First-principles data

Within r2SCAN+rVV10 with HSE06 band edges, Tb_Zn in ordered ZnTe0.5Se0.5 (P-4m2, tetragonal) (in the growth environment that most promotes this defect) (remark: further charges may be stable) is found to have a defect formation enthalpy with the Fermi energy at midgap of 1.53 eV. PrCuIn (P-62m, hexagonal) was studied in r2SCAN+rVV10, where its G-modulus equals 33 GPa and its E equals 87 GPa. Cs3Sr2UTe6 (C2/m, monoclinic) was studied in r2SCAN+rVV10, where its vibrational free energy F_vib at T = 50 K equals 13 meV atom⁻¹, its vibrational free energy F_vib at T = 100 K equals 4 meV atom⁻¹, its vibrational free energy F_vib at T = 200 K equals -31 meV atom⁻¹, its vibrational free energy F_vib at T = 298 K equals -78 meV atom⁻¹, its vibrational free energy F_vib at T = 600 K equals -266 meV atom⁻¹ and its vibrational free energy F_vib at T = 1000 K equals -576 meV atom⁻¹. NaLa2InSe4 (P2/m, monoclinic) was studied in r2SCAN+rVV10, where its electric field gradient Vzz at Na equals -0.149 ×10²¹ V/m², its Na quadrupolar asymmetry parameter ηQ equals 0.66, its magnitude of CQ(Na) equals 0.375 MHz, its highest pure quadrupole resonance frequency of sodium equals 0.201 MHz, its electric field gradient Vzz at In equals -0.86 ×10²¹ V/m² and its In quadrupolar asymmetry parameter ηQ equals 0.42. K4Ca4BiAs3 (I4mm, tetragonal) was studied in AM05 (remark: doubtful), where its hole effective mass (harmonic mean over directions) equals 4.180 mₑ. Within r2SCAN, Cl_i in amorphous Nb2O5 (⟨…⟩ over sites) (remark: the same calculation in HSE06 failed its lab check; a learned potential made the glass) is found to have a transition level ε(0/+1) measured from the VBM of 1.64 eV, a transition level ε(-1/0) measured from the VBM of 0.63 eV and a transition level ε(-1/+1) measured from the VBM of 1.14 eV. MgMn2Hg2Te5 (Imm2, orthorhombic) was studied in r2SCAN (remark: not the ground state), where its total magnetic moment per atom equals 1.0 Bohr magnetons per atom. ordered BaMnNiSb1.5As0.5 (C2, monoclinic) was studied in PBEsol+DMFT, where its maximum dynamically screened moment of a d shell in the paramagnetic state equals 3.257 Bohr magnetons and its largest instantaneous d-shell moment m_inst equals 3.452 Bohr magnetons.